First-principles data

PBEsol predicts that a tetragonal CoHfSi(100) slab (I4/mmm) (film 7.4 angstroms in thickness) has a work function Φ of 4.31 eV.

r2SCAN predicts that tetragonal Al8Au4SiY (I4/mmm) has an avg. Im ε_inter for λ from 800 to 2500 nm of 29.

the RPA on formation and cohesion (on r2SCAN's orbitals) gives orthorhombic NTiZr2 (Immm) (remark: from hcp Zr and hcp Ti) an ACFDT-RPA formation energy of -0.97 eV/atom.

r2SCAN+D3 gives orthorhombic CdCsGdSe3 (Cmcm) an enthalpy of formation of -1.60 eV/atom.